Computed values

| formula | symmetry | system | method | remark | result |
|---|---|---|---|---|---|
| tetragonal RuPt2CuAl8 | P422 | neutral Ru_{Pt} (next to 8 Al and 2 Cu), 24-atom cell, from the pure elements | DFT (r2SCAN) | - | ΔE_f 0.76 eV |
| tetragonal Sc6CoCu | I4/mmm | - | DFT (r2SCAN) | - | C11 110 GPa; C12 50.0 GPa; C13 48.4 GPa; C33 99.2 GPa; C44 44.5 GPa; C66 50.0 GPa |
| orthorhombic ZnSeO3 | Pnma | S_{O}, site 8d at 0.19 0.08 0.37 | r²SCAN with HSE06 band edges | further charges may be stable | (0/4-) charge transition level above the VBM 3.90 eV; (0/4-) charge transition level below the CBM 1.28 eV |
| CuIn5Se8 | C2 | - | r²SCAN+rVV10 | - | average electron effective mass 0.12 m₀ |
| AgAu4Zn3 | P4/mmm | - | DFT (r2SCAN) | - | CIELAB lightness L* 89; a* (CIELAB colour) 3; colour coordinate b* 6; metric chroma C*_ab 7 |
| (10-10) hexagonal Ta2Fe3Ga surface | P6_3/mmc | 4.2 Å film | HSEsol | doubtful: it includes the strain energy of another functional's geometry | γ_surf 2.78 J/m2 |
| tetragonal LaAgOTe | P4/mmm | - | DFT (r2SCAN) | - | V/N 22.8 Å^3/atom |
| ScPtAl5 | P4/mmm | - | DFT (r2SCAN) | - | ħω_p (intraband, unscreened) 5.16 eV; lowest principal unscreened plasma frequency 3.81 eV; first (lowest) plasmon energy 16.52 eV; α_s (opaque sample) 43 %; daylight transmittance of a 10 nm film 18 %; bandwidth of hyperbolic dispersion 0.00 eV |
| RbLiSeF6 | P312 | - | r²SCAN shifted to the HSE06 gap | - | static refractive index n(0) 1.56; ion-clamped dielectric constant 2.44; n(589 nm) 1.59; long-wavelength Δn 0.006; birefringence (λ = 589 nm) 0.006; ν_d 31 |
| monoclinic TeBrO3F5 | P2_1/c | - | r²SCAN+rVV10 | - | E_f -1.25 eV atom⁻¹ |
| CaFe4As12 skutterudite | - | double counting: fixed, bands: r2scan, kelvin: 600 | r²SCAN+DMFT at 600 K with a fixed double counting | - | magnetic-ion contribution to the states at the poorer edge of the DMFT gap (0 if there is no gap or a wide band sets it) 0.00 % |
| cubic PtAl(100) on a cubic calcium oxide (100) substrate | - | - | r²SCAN+rVV10 | this method failed a lab check: work of separation | ideal work of separation 1.61 J/m2 |
| orthorhombic MgZnTe2 | Pmn2_1 | - | DFT (LDA) | - | E_f -0.52 eV atom⁻¹ |
| monoclinic Cs2SiS3 | C2/m | -2.25% uniaxial strain along [010] | SCAN+rVV10 | - | calculated band-gap energy 3.35 eV |
| cubic In3AlBi4 | P-43m | - | DFT-PBEsol | without LO-TO splitting | maximum zone-center phonon frequency (no LO-TO splitting) 256 cm^-1 |
| Lu2MoO6 | I41/acd | - | DFT (r2SCAN) | - | E_f -3.14 eV atom⁻¹ |
| tetragonal CuIn3P2S2 | P-4m2 | at 600 K | DFT (r2SCAN) | - | 50% thermal conductivity accumulation frequency at 100 nm grain size 49 cm^-1; 90% thermal conductivity accumulation frequency at 100 nm grain size 96 cm^-1 |
| (101) tetragonal Na2PdH4 surface | I4/mmm | 12.3 Å film | MACE-MPA-0 (machine-learned potential) | - | γ_surf 0.28 J/m2 |
| zinc-blende InP | F-43m | Si_{In}–H_{i} | hybrid DFT (HSE06) | shallow levels aren't counted | max. stable charge state 2 e; most negative thermodynamically stable charge state 0 e |
| rhombohedral Sr3NiPtO6 | R-3c | - | r²SCAN+U | - | bulk modulus 121 GPa |
| (112) tetragonal Cr5B3 surface | I4/mcm | no spin | DFT (r2SCAN) | - | γ_surf 3.55 J/m2 |
| monoclinic Ba2In3Bi2 | C2/m | - | r²SCAN+rVV10 | - | ⟨q_Bader⟩(Ba) 1.25 e; ⟨q_Bader⟩(In) -0.23 e; ⟨q_Bader⟩(Bi) -0.90 e |
| hexagonal YPd2Pt3 | P6/mmm | - | DFT (r2SCAN) | - | C11 293 GPa; C12 143 GPa; C13 122 GPa; C33 312 GPa; C44 60.1 GPa |
| orthorhombic La4Ni3Si | Pmm2 | - | DFT (r2SCAN) | metallic, and in good metals electrons carry most of the heat | ratio of bulk modulus to shear modulus 3.57; v_l 3.54 km s⁻¹; transverse speed of sound 1.60 km s⁻¹; Debye sound velocity v_D 1.80 km s⁻¹; Debye temperature 188 K; minimum phonon thermal conductivity 0.46 W/m·K |